With DFT (r2SCAN), we obtain for Nb2PtZn3 (P63/mmc, #194) a ħω_p of 3.19 eV, a root mean square (RMS) electron velocity on the Fermi surface of 3.03 ×10⁵ m/s, a ρ·λ of 16.8 ×10⁻¹⁶ Ω m², a lowest plasma frequency ωp of 2.95 eV, a highest plasma frequency ωp in any direction of 3.62 eV and a figure of merit ρλ along the optimal transport axis of 12.6 ×10⁻¹⁶ Ω m².
With DFT (r2SCAN), we obtain for Sc5NiAl4 (P4/mmm) a ħω_p of 3.30 eV, a root mean square (RMS) electron velocity on the Fermi surface of 4.27 ×10⁵ m/s, a ρ·λ of 21.0 ×10⁻¹⁶ Ω m², a lowest plasma frequency ωp of 2.55 eV, a highest plasma frequency ωp in any direction of 3.61 eV and a figure of merit ρλ along the optimal transport axis of 17.7 ×10⁻¹⁶ Ω m².